cubic CuAu3In8 [Pm-3m] was studied in PBEsol, where its mean linear expansion coefficient α at 300 K equals 18.00 ppm/°C, its mean Gruneisen parameter ⟨γ⟩ (300 K) equals 2.138, its heat capacity at constant pressure (300 K) equals 305.9 J/(mol K) and its S at 298.15 K equals 544.3 J/(mol K). cubic TiPtSi [F-43m] was studied in PET-OMAD-S (machine-learned potential), where its mean linear expansion coefficient α at 300 K equals 6.414 ppm/°C, its mean Gruneisen parameter ⟨γ⟩ (300 K) equals 1.517, its heat capacity at constant pressure (300 K) equals 67.17 J/(mol K) and its S at 298.15 K equals 80.01 J/(mol K). orthorhombic ordered Si0.5Ge0.5O2 [C222_1] was studied in PBEsol, where its mean linear expansion coefficient α at 300 K equals 16.86 ppm/°C, its mean Gruneisen parameter ⟨γ⟩ (300 K) equals 0.455, its heat capacity at constant pressure (300 K) equals 49.65 J/(mol K) and its S at 298.15 K equals 53.25 J/(mol K). Within PBEsol, Cs2SiH6 [Fm-3m] (remark: doubtful) is found to have a mean linear expansion coefficient α at 300 K of 34.62 ppm/°C, a mean Gruneisen parameter ⟨γ⟩ (300 K) of 1.579, a heat capacity at constant pressure (300 K) of 112.41 J/(mol K) and a S at 298.15 K of 156.60 J/(mol K).